Computed values

ZnSnO<sub>2</sub>F<sub>2</sub> [#51]; r2SCAN meta-GGA; unit cell volume 284.9 Å³; number of atoms in the cell 24
Ti<sub>2</sub>Fe<sub>2</sub>Co<sub>2</sub>AlGa [#115]; HSE06 hybrid DFT; unit cell volume 94.48 Å³; number of formula units Z 1
TaVSi [#74]; DFT (PBEsol); unit cell volume 168.5 Å³; number of formula units Z 4
SrSbAsO<sub>6</sub> [#149]; DFT (PBEsol); unit cell volume (9 atoms) 122.1 Å³
FeCo3 [P63/mmc]; EAM (force field); unit cell volume (Z = 2) 89.81 Å³; volume per atom 11.23 Å³
Cr3FeCo8 [Cm]; DFT (PBEsol); unit cell volume 242.7 Å³; number of formula units Z 2
Sr4Zr4O11 [Amm2]; DFT (PBEsol); unit cell volume 550.8 Å³; number of atoms in the cell 38
K<sub>2</sub>Te [#225]; PBEsol+D3(BJ); unit cell volume 492.9 Å³; number of formula units Z 4
TaZr<sub>2</sub>N<sub>3</sub> [#139]; PET-OMat-S (machine-learned potential); unit cell volume 140.0 Å³; number of formula units Z 2
fcc Ti; SCAN; unit cell volume 69.24 Å³; number of atoms in the cell 4; volume per atom 17.31 Å³
X2-type Dy<sub>2</sub>SiO<sub>5</sub>; r2SCAN meta-GGA; unit cell volume 816.6 Å³; number of formula units Z 8; volume per atom 12.76 Å³
Sc2Mo2C3 [C2/m]; DFT (PBEsol); unit cell volume (14 atoms) 177.7 Å³
Ti<sub>10</sub>ON [#2]; DFT (PBEsol); unit cell volume (Z = 1) 174.5 Å³
GaB<sub>4</sub>AsP<sub>3</sub>Sb [#1]; DFT (PBEsol); unit cell volume (10 atoms) 145.5 Å³
Cu<sub>2</sub>ZnGeTeS<sub>3</sub> [#1]; r2SCAN meta-GGA; unit cell volume (8 atoms) 163.4 Å³
CsKAgBiI<sub>5</sub>Br [#44]; DFT (PBEsol); unit cell volume (20 atoms) 818.7 Å³; volume per atom 40.94 Å³
W2IrNi [Pmm2]; r2SCAN meta-GGA; unit cell volume 56.36 Å³; number of atoms in the cell 4
R8 Ge; PET-MAD-S 1.6 (machine-learned potential); unit cell volume (hexagonal axes, 24 atoms) 502.5 Å³; volume per atom 20.94 Å³
Ta<sub>3</sub>Cr<sub>3</sub>N [#227]; r2SCAN meta-GGA; unit cell volume (112 atoms) 1484 Å³
RuRh<sub>3</sub> [#47]; PET-OMAD-S (machine-learned potential); unit cell volume 53.75 Å³; number of formula units Z 1
BaGa<sub>2</sub>Se<sub>4</sub> [#66]; r2SCAN meta-GGA; unit cell volume 824.9 Å³; number of formula units Z 4; volume per atom 29.46 Å³
MoRhB<sub>4</sub> [#51]; r2SCAN meta-GGA; unit cell volume (Z = 2) 110.6 Å³
YTe [#129]; r2SCAN meta-GGA; unit cell volume 117.0 Å³; number of formula units Z 2; volume per atom 29.25 Å³
V<sub>2</sub>Mn<sub>2</sub>C [#123]; r2SCAN meta-GGA; unit cell volume 57.80 Å³; number of formula units Z 1
rutile SnO<sub>2</sub> [#136]; HSE06 hybrid DFT; unit cell volume (Z = 2) 72.10 Å³; volume per atom 12.02 Å³
CaFeIr [Imma]; r2SCAN meta-GGA; unit cell volume 208.3 Å³; number of atoms in the cell 12
Mo<sub>4</sub>AsP<sub>3</sub> [#6]; r2SCAN meta-GGA; unit cell volume 119.7 Å³; number of formula units Z 1
Sc<sub>3</sub>MoRu<sub>2</sub> [#123]; DFT (PBEsol); unit cell volume 99.25 Å³; number of atoms in the cell 6
InAl<sub>4</sub>P<sub>3</sub>As<sub>2</sub> [#119]; mBEEF; unit cell volume 445.8 Å³; number of formula units Z 2
ordered GeTe<sub>0.75</sub>Se<sub>0.25</sub> [#221]; DFT (PBEsol); unit cell volume (8 atoms) 197.1 Å³
WB<sub>2</sub> [#166]; BEEF-vdW; unit cell volume (hexagonal axes) 86.70 Å³; number of atoms in the cell 9
Cs<sub>2</sub>NiTeO<sub>6</sub> [#164]; r2SCAN meta-GGA; unit cell volume (Z = 1) 183.1 Å³